Calculated properties

r2SCAN+U run on nickel aluminum oxide (NiAl2O4) (Imma) finished: electron mass (along a) = 3.0 m_e, electron mass (along b) = 5.6 m_e, electron mass (along c) = 12 m_e
r2SCAN+rVV10 run on Cs2Hg2MnCl4 (I4/mmm) finished: electron mass (in the ab plane) = 1.6 m_e, electron mass (along c) = 0.19 m_e
DFT-r2SCAN run on ScPaS3 (Cmcm) finished: electron mass (along c) = 3.0 m_e, electron mass (along a) = 3.6 m_e, electron mass (along b) = 6.9 m_e
r2SCAN+rVV10 run on C17H13F4NO (P-1) finished: electron mass (at 8° from [1−10]) = 13 m_e, electron mass (at 21° from [110]) = 22 m_e
r2SCAN+U+rVV10 run on NaWBr6 (C2/c) finished: electron mass (along b) = 1.0 m_e, electron mass (along a) = 1.1 m_e
r2SCAN+rVV10 run on silver indium telluride (AgInTe2) (P-4m2) finished: electron mass (in the ab plane) = 0.056 m_e, electron mass (along c) = 0.069 m_e
DFT-r2SCAN run on Mg14CdZnO16 (Pmmm) finished: electron mass (along a) = 0.35 m_e, electron mass (along b) = 0.36 m_e, electron mass (along c) = 0.39 m_e
DFT-r2SCAN run on La4MgSi3O13 (P63) finished: electron mass (in the ab plane) = 1.1 m_e, electron mass (along c) = 0.96 m_e